zinc-blende ZnS in F-43m, cubic, Cl substitutional on S neighboring a Cl substitutional on S; HSE06 (remark: the host may rearrange around Cl_S–Cl_S(0)); defect magnetic moment μ in the q = 0 state: 0 μB
3C-gallium(III) phosphide, Se substitutional on P; HSE06; defect magnetic moment μ in the q = +1 state: 0 μB
monoclinic HfO2 in P21/c, Sc on Hf's site next to Sc on Hf's site; HSE06 (remark: the host may rearrange around Sc_Hf–Sc_Hf(+2)); defect magnetic moment μ in the q = +2 state: 2 μB
4H-silicon carbide in P6_3mc, hexagonal, Si-on-C antisite defect neighboring a vanadium substitutional on Si; HSE06; defect magnetic moment μ in the q = +3 state: 0 μB; defect magnetic moment μ in the q = +2 state: 1 μB; defect magnetic moment μ in the q = +1 state: 0 μB; defect magnetic moment μ in the q = 0 state: 1 μB; defect magnetic moment μ in the q = -1 state: 2 μB
2H-molybdenum(IV) sulfide, N substitutional on S neighboring an O substitutional on S; HSE06 (remark: N_S–O_S(0) has its parts in two layers); defect magnetic moment μ in the q = 0 state: 1 μB
wurtzite AlN in P63mc, Ge on Al's site next to Ge on Al's site; HSE06; defect magnetic moment μ in the q = +2 state: 0 μB; defect magnetic moment μ in the q = 0 state: 0 μB
α-quartz SiO2 in P3221, vacancy of Si next to interstitial H; HSE06 (remark: v_Si–H_i(-1) may not be converged); defect magnetic moment μ in the q = -1 state: 0 μB
B3 aluminum arsenide, O substitutional on As neighboring a Te substitutional on As; HSE06 (remark: the host may rearrange around O_As–Te_As(0)); defect magnetic moment μ in the q = 0 state: 0 μB
c-silicon, C at a substitutional site neighboring C in an interstitial position; HSE06 (remark: another spin is within 0.1 eV); defect magnetic moment μ in the q = 0 state: 2 μB
rutile SnO2 in P42/mnm, Ta on Sn's site; HSE06; defect magnetic moment μ in the q = +1 state: 0 μB
hafnon (hafnium orthosilicate), Y substitutional on Hf neighboring an Y substitutional on Hf; HSE06; defect magnetic moment μ in the q = 0 state: 2 μB; defect magnetic moment μ in the q = -1 state: 1 μB; defect magnetic moment μ in the q = -2 state: 0 μB
cubic zinc telluride, Te vacancy neighboring H in an interstitial position; HSE06 (remark: v_Te–H_i can rearrange into a lower defect); defect magnetic moment μ in the q = +1 state: 0 μB
HZO (HfZrO4) in Pc, monoclinic, Sr substitutional on Hf neighboring a Ti substitutional on Hf, long-range-ordered alloy; HSE06 (remark: the host may rearrange around Sr_Hf–Ti_Hf(+1); a lower state of Sr_Hf–Ti_Hf(+1) may be missing); defect magnetic moment μ in the q = +1 state: 1 μB
sapphire (aluminium oxide), C substitutional on O neighboring a Si substitutional on Al; HSE06 (remark: the host may rearrange around C_O–Si_Al(+7); C_O–Si_Al(+7) may not be converged); defect magnetic moment μ in the q = +7 state: 0 μB
hexagonal La2O3 in P-3m1, N on O's site next to Y on La's site; HSE06 (remark: the host may rearrange around N_O–Y_La(+2)); defect magnetic moment μ in the q = +2 state: 1 μB
β-gallia in C2/m, monoclinic, O self-interstitial neighboring the O self-interstitial; HSE06; defect magnetic moment μ in the q = +2 state: 0 μB; defect magnetic moment μ in the q = 0 state: 0 μB; defect magnetic moment μ in the q = -2 state: 0 μB